Calculated properties

MnFeCoGe (P42/mmc) was studied in revTPSS, where its magnetic moment equals 4.01 μB per formula unit.